Crystal, Symmetry, Case, Theory, Remark, Result
Sr3Al2As4, C2/c, holes, HSE06 + SOC, -, "S (600 K, doping 1e+18 cm⁻³) 486 μV K⁻¹; S (600 K, doping 1e+19 cm⁻³) 292 μV K⁻¹; S (600 K, doping 1e+20 cm⁻³) 125 μV K⁻¹; S (600 K, doping 1e+21 cm⁻³) 34 μV K⁻¹"
Bi2Pt2O7, Fd-3m, holes, r2SCAN + SOC, "The undoped crystal's own electrons and holes change the coefficient by 10 μV/K or more up to 10¹⁸ per cm³ at 600 K and up to 10¹⁹ at 900 K, and the second set's often at heavier doping and lower temperature too. Those values hang on the gap, and on giving electrons and holes the same relaxation time. r2SCAN usually makes a gap too narrow. HSE06 gives these bands a gap of 1.83 eV", "S (600 K, doping 1e+18 cm⁻³) 581 μV K⁻¹; S (600 K, doping 1e+19 cm⁻³) 420 μV K⁻¹; S (600 K, doping 1e+20 cm⁻³) 230 μV K⁻¹; S (600 K, doping 1e+21 cm⁻³) 83 μV K⁻¹"
triclinic magnesium hexafluoroarsenate (Mg(AsF6)2), "P-1, no. 2", p-type transport, r2SCAN + SOC, "The holes are so heavy that they may hop rather than move in bands, which the calculation assumes", "S (600 K, doping 1e+18 cm⁻³) 920 μV K⁻¹; S (600 K, doping 1e+19 cm⁻³) 721 μV K⁻¹; S (600 K, doping 1e+20 cm⁻³) 523 μV K⁻¹; S (600 K, doping 1e+21 cm⁻³) 325 μV K⁻¹"
Ga(NH3)F3, Aem2, electrons, r2SCAN + SOC, -, "S (600 K, doping 1e+18 cm⁻³) -503 μV K⁻¹; S (600 K, doping 1e+19 cm⁻³) -307 μV K⁻¹; S (600 K, doping 1e+20 cm⁻³) -130 μV K⁻¹"
Cu3AsSe3S, Cm, electrons, r2SCAN + SOC, "The undoped crystal's own electrons and holes change the coefficient by 10 μV/K or more up to 10²¹ per cm³ at 300 K, up to 10²¹ at 600 K and up to 10²¹ at 900 K, and the second set's often at heavier doping and lower temperature too. Those values, of which some even have their sign reversed, hang on the overlap, and on giving electrons and holes the same relaxation time. r2SCAN can close a real gap. HSE06 gives these bands no gap", "S (600 K, doping 1e+18 cm⁻³) 40 μV K⁻¹; S (600 K, doping 1e+19 cm⁻³) 40 μV K⁻¹; S (600 K, doping 1e+20 cm⁻³) 37 μV K⁻¹; S (600 K, doping 1e+21 cm⁻³) -4 μV K⁻¹"
BeCdSi2As4, I-4, holes, HSE06 + SOC, -, "S (600 K, doping 1e+18 cm⁻³) 570 μV K⁻¹; S (600 K, doping 1e+19 cm⁻³) 377 μV K⁻¹; S (600 K, doping 1e+20 cm⁻³) 210 μV K⁻¹; S (600 K, doping 1e+21 cm⁻³) 98 μV K⁻¹"
orthorhombic SrGa4O7, "Pmn21, no. 31", n-type conduction, r2SCAN + SOC, -, "S (600 K, doping 1e+18 cm⁻³) -452 μV K⁻¹; S (600 K, doping 1e+19 cm⁻³) -258 μV K⁻¹; S (600 K, doping 1e+20 cm⁻³) -97 μV K⁻¹"
Li2Si, R-3m, electrons, HSE06 + SOC, -, "S (600 K, doping 1e+18 cm⁻³) -5 μV K⁻¹; S (600 K, doping 1e+19 cm⁻³) -5 μV K⁻¹; S (600 K, doping 1e+20 cm⁻³) -5 μV K⁻¹; S (600 K, doping 1e+21 cm⁻³) -4 μV K⁻¹"
stibiocolumbite (NbSbO4), -, p-type transport, HSE06 + SOC, -, "S (600 K, doping 1e+18 cm⁻³) 733 μV K⁻¹; S (600 K, doping 1e+19 cm⁻³) 535 μV K⁻¹; S (600 K, doping 1e+20 cm⁻³) 336 μV K⁻¹; S (600 K, doping 1e+21 cm⁻³) 140 μV K⁻¹"
monoclinic germanium monophosphide, "C2/m, no. 12", n-type conduction, HSE06 + SOC, -, "S (600 K, doping 1e+18 cm⁻³) -634 μV K⁻¹; S (600 K, doping 1e+19 cm⁻³) -438 μV K⁻¹; S (600 K, doping 1e+20 cm⁻³) -254 μV K⁻¹; S (600 K, doping 1e+21 cm⁻³) -112 μV K⁻¹"
tetragonal copper(I) tetrathiophosphate (Cu3PS4), "I-42m, no. 121", p-type transport, r2SCAN + SOC, "The undoped crystal's own electrons and holes change the coefficient by 10 μV/K or more up to 10¹⁸ per cm³ at 900 K, and the second set's often at heavier doping and lower temperature too. Those values hang on the gap, and on giving electrons and holes the same relaxation time. r2SCAN usually makes a gap too narrow. HSE06 gives these bands a gap of 2.11 eV", "S (600 K, doping 1e+18 cm⁻³) 782 μV K⁻¹; S (600 K, doping 1e+19 cm⁻³) 584 μV K⁻¹; S (600 K, doping 1e+20 cm⁻³) 388 μV K⁻¹; S (600 K, doping 1e+21 cm⁻³) 201 μV K⁻¹"
rhombohedral tungsten(IV) telluride (WTe2), "R3m, no. 160", p-type transport, r2SCAN + SOC, "The undoped crystal's own electrons and holes change the coefficient by 10 μV/K or more up to 10¹⁹ per cm³ at 900 K, and the second set's often at heavier doping and lower temperature too. Those values hang on the gap, and on giving electrons and holes the same relaxation time. r2SCAN usually makes a gap too narrow. HSE06 gives these bands a gap of 0.96 eV", "S (600 K, doping 1e+18 cm⁻³) 575 μV K⁻¹; S (600 K, doping 1e+19 cm⁻³) 385 μV K⁻¹; S (600 K, doping 1e+20 cm⁻³) 196 μV K⁻¹; S (600 K, doping 1e+21 cm⁻³) 69 μV K⁻¹"